| crystal | space group | system | functional | transverse speed of sound in a polycrystal [km/s] | elastic Debye temperature [K] | expt. |
|---|---|---|---|---|---|---|
| rhombohedral As1 B1 Ga1 Sb1 | No. 160 | - | DFT-PBEsol | 3.202 | 386.8 | - |
| monoclinic ordered Sr0.5Ca0.5Cd2P2 | No. 12 | - | PET-OMAD-S (machine-learned potential) | 2.573 | 301.5 | - |
| Cd2TeS | P-4m2 | - | DFT-PBEsol | 1.652 | 179.8 | - |
| Zn4TeS3 | P-43m | - | DFT-PBEsol | 2.559 | 307.4 | - |
| orthorhombic Al1 Cu1 Pt1 | No. 44 | - | DFT-PBEsol | 2.359 | 332.4 | - |
| zinc-blende ZnO | - | - | DFT-PBEsol | 2.604 | 384.5 | ZnO (wurtzite, P63mc): Debye temperature 416 K (calorimetric, low-temperature limit); ZnO (zincite, P63mc): transverse speed of sound 2.95 km/s |
| cubic ordered YAs0.75P0.25 | No. 221 | - | DFT (LDA) | 3.274 | 381.1 | - |
| tetragonal ordered Sr0.5Ca0.5O | No. 123 | - | DFT-PBEsol | 3.962 | 525.3 | - |
| RbLi3I4 | Pm-3m | - | DFT-PBEsol | 1.532 | 157.1 | - |
| Y3ScNi4Bi4 | P-43m | - | DFT-PBEsol | 2.493 | 297.4 | - |
| tetragonal Ga1 In1 Se4 Zn1 | No. 82 | - | DFT (LDA) | 2.073 | 238.5 | - |
| cubic ordered ZnSe0.75S0.25 | No. 215 | - | PET-OMAD-S (machine-learned potential) | 2.392 | 286.0 | - |
| rhombohedral Be1 Se1 Te1 Zn1 | No. 160 | +1% uniaxial strain along [0001] | DFT-PBEsol | 2.562 | 301.6 | - |
| tetragonal ordered Hf0.5Ti0.5NiSn | No. 115 | - | DFT-PBEsol | 2.929 | 372.6 | - |
| tetragonal ordered Ga0.5Al0.5N | No. 123 | +1.2% biaxial strain in the (001) plane | DFT-PBEsol | 5.541 | 875.7 | - |
| GaAlP2 | P-4m2 | - | DFT-PBEsol | 3.893 | 472.3 | - |
| cubic C3 Ge1 Si4 | No. 215 | - | DFT-PBEsol | 5.407 | 766.3 | - |
| cubic Rh1 Ru3 | No. 221 | - | DFT-PBEsol | 4.183 | 581.0 | - |
| wurtzite InSb | No. 186 | started as Cmc21 | DFT-PBEsol | 1.881 | 191.8 | InSb (F-43m): transverse speed of sound 1.91 km/s (293 K), Debye temperature 203 K |
| tetragonal ordered KI0.5Br0.5 | No. 123 | - | PET-OMAD-S (machine-learned potential) | 1.468 | 143.3 | - |
| YTaS4 | P2/c | - | DFT-PBEsol | 2.383 | 288.3 | - |
| cubic ordered BaTe0.75Se0.25 | No. 221 | - | DFT-PBEsol | 1.899 | 183.4 | - |
| cubic ordered K2Te0.75Se0.25 | No. 221 | - | DFT-PBEsol | 1.708 | 162.7 | - |
| tetragonal C2 Hf1 Nb1 | No. 123 | - | PET-OMAD-S (machine-learned potential) | 3.885 | 567.0 | - |